Calculated properties

r²SCAN+SOC predicts that CsRbH2Se2 (space group Pm) has a unit cell volume (6 atoms) of 192.3 Å³.